First-principles data

DFT (r2SCAN) run on tetragonal Sc5ZnAl4 in No. 123 finished: shear modulus of elasticity = 48.6 GPa, Young's modulus = 122 GPa, Poisson's ratio = 0.25, crystallographic density Dx = 3.47 g/cc, K = 82.3 GPa, elastic anisotropy index Aᵁ = 4.7
hybrid DFT (HSE06) run on orthorhombic Li4Tc2ON4 in No. 51 finished: average volume per atom = 9.6 Å^3/atom